Computed values

- Bi2Ge2S5 in P-3m1: r2SCAN+rVV10 calculated band gap 0.7 eV
- CdMgSe2 in I-42d: PET-OMat-S+D3(BJ) (machine-learned potential) cell volume per atom 27 Å3/atom
- NiPd6Sr2 in R-3m, double counting: fixed, bands: r2scan, kelvin: 600: r2SCAN+DMFT at 600 K with a fixed double counting magnetic-ion contribution to the states at the poorer edge of the DMFT gap (0 if there is no gap or a wide band sets it) 0.00 %
- CrN3Ra in P21/m: r2SCAN with spin–orbit coupling m_orb(Cr) for M ∥ [1 0 0.16] -0.011 Bohr magnetons
- GdNi2O4 in Fd-3m: r2SCAN+U interband contribution to ε2 at 0.5 eV 12, interband contribution to ε2 at 0.75 eV 8.4, interband contribution to ε2 at 1 eV 4.2, interband contribution to ε2 at 1.25 eV 0.07, interband contribution to ε2 at 1.5 eV 0.92, interband contribution to ε2 at 2 eV 6.1
- SrY2O4 in Pnma: r²SCAN ∂Eg/∂p -4.4 meV/GPa, calculated band gap volume deformation potential 0.52 eV, calculated rate of change of the minimum vertical gap with the natural logarithm of volume 0.52 eV, bulk modulus (K) 118 GPa
- tetragonal scheelite BiVO4 in I41/a, Bi vacancy, in the growth that favours it most: r2SCAN with HSE06 band edges formation energy in the +3 charge state with the Fermi level at the valence band maximum 2.78 eV, formation energy in the +2 charge state with the Fermi level at the valence band maximum 3.12 eV, formation energy in the -1 charge state with the Fermi level at the valence band maximum 5.69 eV, formation energy in the -3 charge state with the Fermi level at the valence band maximum 6.72 eV
- Al9GdNi3 in R32: r²SCAN electron occupation of the 3p subshell per aluminum atom 2.2, barycentre of the filled part of the Al 3p band referenced to the Fermi energy -3.53 eV
- MgMnO6V2 in Cm: r2SCAN+U electron occupation of the 3d subshell per manganese atom 5.2, centre of gravity of the occupied Mn 3d states with respect to the top of the valence band -2.66 eV, electron occupation of the 3d subshell per vanadium atom 2.9, centre of gravity of the occupied V 3d states with respect to the top of the valence band -3.58 eV, electron occupation of the 2p subshell per oxygen atom 5.1, centre of gravity of the occupied O 2p states with respect to the top of the valence band -3.99 eV
- Ag4Se4Ti in I-42m: r2SCAN with spin–orbit coupling (remark: The undoped crystal's own electrons and holes change the coefficient by 10 μV/K or more up to 10¹⁸ per cm³ at 900 K, and the second set's often at heavier doping and lower temperature too. Those values hang on the gap, and on giving electrons and holes the same relaxation time. r2SCAN usually makes a gap too narrow) S (undoped, 600 K) 270 μV K⁻¹, S (undoped, 900 K) 335 μV K⁻¹
- MgGeTeO6 in P-31c, temperature: 300, mass of: Mg, mass: 12.0: Boltzmann equation in r2SCAN, with Mg's mass set to 12 relative coherence contribution to the lattice thermal conductivity at 300 K (BTE, r2SCAN, one element's mass changed) 2.78 %, four-phonon contribution to the total scattering rate of heat-carrying phonons at 300 K with one element's mass modified (BTE, r2SCAN) 2.6 %, mean free path above which phonons carry half of the heat at 300 K (Boltzmann transport equation, r²SCAN, altered mass for one element) 40.8 nm, κph,a (300 K, r2SCAN BTE, modified mass for one atomic species) 16.96 W/(m K), b-axis lattice thermal conductivity at 300 K (BTE, r2SCAN) with the atomic mass of one element changed 16.96 W/(m K), phonon thermal conductivity in the c direction at 300 K from the BTE with r2SCAN force constants and one element assigned a different mass 7.11 W/(m K)
- As2Cu in P21/c: r2SCAN shifted to the HSE06 gap calculated absorption onset energy minus bandgap 0.15 eV, photon energy at which the direct absorption coefficient reaches 10 μm⁻¹ 1.56 eV, direct optical absorption coefficient α at λ = 589 nm 39 per μm, maximum theoretical PV efficiency for a 0.5-micrometer-thick absorber (direct absorption only) 28.0 %
- BaMnAsO6 in P312: r2SCAN+U average phonon frequency of the Ba atoms 88 cm-1, average phonon frequency of the Mn atoms 309 cm-1, average phonon frequency of the As atoms 251 cm-1, average phonon frequency of the O atoms 439 cm-1
- Ga2PSb in I-42d: HSE06 calculated lowest direct bandgap 1.58 eV, calculated band gap with SOC 1.46 eV, mass density 5.01 g/cm3, energy relative to competing phases 39 meV per atom
- Ba2MnSe4 in Fmmm: r²SCAN (remark: not the ground state) cell volume per atom 29 Å3/atom
- FMnSe in P3m1: r2SCAN+rVV10 shear modulus 13.7 GPa, Young modulus 36.8 GPa, Poisson's ratio (μ) 0.34, mass density 4.85 g/cm3, bulk modulus (K) 29.9 GPa, universal anisotropy factor AU 3.3
- Ba2Mn2OSb2 in P63/mmc, at a temperature of 600 K: r2SCAN+rVV10 ω at 50% κph accumulation (100 nm grains) 56 cm-1, ω at 90% κph accumulation (100 nm grains) 94 cm-1
- O12Y4Zr3 in P-1, F_O center, 2i site, fractional coordinates 0.31, 0.07, 0.94, growth regime where this defect forms most readily: r2SCAN with HSE06 band edges formation energy for EF in the middle of the band gap -1.09 eV
- Ca5AgO6 in C2/m, (10-1) surface, ending in O over Ca5AgO4, from the bulk band edges: HSE06 VBM depth below vacuum 4.9 eV
- I6Te2Zr3 in P-3m1: HSE06 calculated band gap 0.0 eV
- octahydridosilsesquioxane (H2O3Si2) in R-3: rev-vdW-DF2 photon energy at which the absorption coefficient reaches 10 μm⁻¹ 7.044 eV, 589 nm reflectivity 5.769 %, refractive index n (λ = 589 nm) 1.632, extinction coefficient at 589 nm 0.000, refractive index n (λ = 193 nm) 1.986, extinction coefficient at 193 nm 0.001
- C5H4NI in Fdd2: r2SCAN+rVV10 shifted to the HSE06 gap refractive index for 589 nm light polarised parallel to the a-axis 1.90, nb(589 nm) 1.66, refractive index along the c axis at 589 nm 2.22
- FeO5Y2 in Pnma, at a temperature of 300 K: r2SCAN+U ω at 50% κph accumulation (100 nm grains) 84 cm-1, ω at 90% κph accumulation (100 nm grains) 234 cm-1
- AgCl8IrLi2 in P-1: r²SCAN Ir-site μ_spin magnitude (incl. SOC) 0.00 Bohr magnetons, total ms (with SOC) 0.00 μB per formula unit
- amorphous Zr2Al2O7, N on O's site: HSE06 (remark: this method failed its lab check; a learned potential made the glass) standard deviation over sites of the +1/0 transition level above the valence band edge 0.21 eV, standard deviation over sites of the 0/-1 transition level above the valence band edge 0.45 eV, standard deviation over sites of the +1/-1 transition level above the valence band edge 0.26 eV
- Fm-3m Cs2PtCl6(110) on Fd-3m Ge(110), fit 2: r2SCAN+rVV10 work per unit area to separate the interface into two free surfaces 0.534 J m-2, shortest nearest-neighbour distance across the interface 2.23 angstrom, interfacial dipole shift 1.47 eV
- Co3O6Te in R3: r2SCAN+U and HSE06 maximum polar LO phonon wavenumber 703 cm-1
- LiMn2O8P2 in P21: r2SCAN+U effective electron mass in the c direction 1.2 m_e, electron effective mass along b 27 m_e
- BaCaS2O8 in R-3: r²SCAN mass density 3.675 g/cm3, ⟨dNN⟩ 1.676 angstrom, a-axis length 5.053 angstrom, unit-cell parameter c 22.65 angstrom, mean distance between the calcium site and the 6 closest atoms 2.361 angstrom
- junction between strontium stannate and potassium niobate, pseudomorphic on SrSnO3(001): a dielectric-dependent hybrid with spin–orbit coupling (remark: this method failed a lab check: barrier for electrons) barrier height for electrons going from SrSnO3 to KNbO3 -0.751 eV
- Ga4IrRh2Sr in R-3m, neutral V_Ir center, supercell of 32 atoms: r²SCAN mean outward relaxation of the nearest neighbours around the defect -0.112 angstrom, maximum host-atom displacement 0.284 angstrom
- TaCoRhPd in Pmmm: r²SCAN logarithmic volume derivative of the magnetic moment 2.04, bulk modulus (K) 235 GPa